Computed values

When V5MoAl2 [P-4m2] is calculated with r2SCAN, the mean Bader charge (V) is 0.28 e, the mean Bader charge (Mo) is -1.38 e and the mean Bader charge (Al) is -0.01 e.
When Sc5Ga2Te [I4/mcm] is calculated with r2SCAN, the electrons outside the atoms per formula unit is 0.24.
When MgYAuGa [F-43m] is calculated with PET-MAD-S 1.6 (machine-learned potential), the bulk modulus is 70 GPa.
When SrTe [P63/mmc] is calculated with r2SCAN shifted to the HSE06 gap + spin-orbit coupling, the theoretical onset above band gap is 0.57 eV, the onset of direct absorption at 10 per μm is 3.33 eV, the direct absorption at 589 nm is 0.00 per μm and the efficiency of an ideal solar cell 0.5 μm thick by direct absorption is 5.1 %.
We ran PBEsol on BaNiCl6 [R-3m] (at 2 GPa) and found that its volume is 21.9 Å³/atom.
We ran r2SCAN+rVV10 on Ba2InAlSe5 [Cmc21] and found that its isochoric specific heat at 298 K is 0.264 J/(g K).
When C12H18N2O2 [C2/c] is calculated with HSE06, the theoretical band gap is 4.21 eV.
When Sr2YCu2GaO7 [Ima2] is calculated with r2SCAN shifted to the HSE06 gap, the refractive index at 589 nm (along a) is 1.93, the refractive index at 589 nm (along b) is 2.37 and the refractive index at 589 nm (along c) is 2.35.
When electrons in La2MgTiO6 [P21/c] is calculated with HSE06 + spin-orbit coupling, the highest power factor over relaxation time (300 K) is 13 ×10¹⁰ W/(m K² s), the highest power factor over relaxation time (600 K) is 21 ×10¹⁰ W/(m K² s) and the highest power factor over relaxation time (900 K) is 22 ×10¹⁰ W/(m K² s).
We ran r2SCAN+rVV10 on Li2Ba2ThS5 [C2/m] and found that its energy above hull is 0.0 meV/atom, its cohesive energy is 5.11 eV/atom, its density is 4.57 g/cm³ and its formation energy with spin-orbit coupling is -2.165 eV/atom.
We ran r2SCAN on Sr6GaRu2O12 [C2/m] and found that its nearest neighbours (Ru–O) is 1.94 Å, its nearest neighbours (Ga–O) is 1.97 Å and its nearest neighbours (Sr–O) is 2.44 Å.
When double-layer VOBr2 is calculated with r2SCAN+rVV10, the work of separation is 0.242 J/m², the shear stiffness is 20.9 GPa/nm and the gap between the layers' outermost nuclei is 2.814 Å.
When holes in ScTiSbO6 [P-31c] is calculated with r2SCAN + spin-orbit coupling, the Seebeck coefficient at 300 K (doping 1e+18 per cm³) is 768 μV/K, the Seebeck coefficient at 300 K (doping 1e+19 per cm³) is 570 μV/K, the Seebeck coefficient at 300 K (doping 1e+20 per cm³) is 372 μV/K and the Seebeck coefficient at 300 K (doping 1e+21 per cm³) is 185 μV/K.
When YNbN2 [P63/mmc] is calculated with r2SCAN + spin-orbit coupling (remark: The undoped crystal's own electrons and holes change the coefficient by 10 μV/K or more up to 10¹⁸ per cm³ at 300 K, up to 10¹⁹ at 600 K and up to 10²⁰ at 900 K, and the second set's often at heavier doping and lower temperature too. Those values hang on the gap, and on giving electrons and holes the same relaxation time. r2SCAN usually makes a gap too narrow. HSE06 gives these bands a gap of 0.35 eV), the undoped Seebeck coefficient (300 K) is 62 μV/K and the undoped Seebeck coefficient (600 K) is 21 μV/K.
When NaSrSb [P-62m] is calculated with G0W0 with spin-orbit coupling, the theoretical band gap is 1.87 eV.
We ran r2SCAN on Ca4SbAsO [I4mm] (at 300 K) and found that its frequency below which heat is carried in 100 nm grains (50%) is 72 cm-1 and its frequency below which heat is carried in 100 nm grains (90%) is 243 cm-1.